DFT results

crystal; symmetry; theory; unit cell volume [Å³]; number of formula units Z
NiPtSi2; Pmn21; PET-OMAD-S (machine-learned potential); 107.5; 2